[r2SCAN] Ga5Lu3O12 garnet: effective longitudinal optical phonon frequency = 66 meV
[r2SCAN] scheelite LuO4V: effective longitudinal optical phonon frequency = 63 meV
[r2SCAN] OsSbTe (space group P21/c): effective longitudinal optical phonon frequency = 26 meV
[r2SCAN+rVV10 and r2SCAN] BaCa2Te3 (space group No. 164): effective longitudinal optical phonon frequency = 23 meV
[r2SCAN+rVV10 and r2SCAN] In2Te5 (space group No. 87): effective longitudinal optical phonon frequency = 18 meV
[r2SCAN] Ba3O9Sn2Zr (space group No. 164): effective longitudinal optical phonon frequency = 62 meV
[r2SCAN+rVV10 and r2SCAN] AsFS5 (space group No. 1): effective longitudinal optical phonon frequency = 29 meV
[r2SCAN] P5Sc (space group No. 11): effective longitudinal optical phonon frequency = 31 meV